Simulation summary

Formula; Space group; Theory; Result
TiNb2C; I4/mmm; PBE; "unit cell volume 119.5 Å³; number of atoms in the cell 8"
SrPd2H3 (strontium palladium hydride); #71; r2SCAN; unit cell volume (12 atoms) 142.1 Å³
LiFe4As4 (lithium iron arsenide); #99; r2SCAN; "unit cell volume 178.6 Å³; number of formula units Z 1"
Al2Se3 (aluminum selenide); #12; PBE; "unit cell volume 456.7 Å³; number of atoms in the cell 20; volume per atom 22.83 Å³"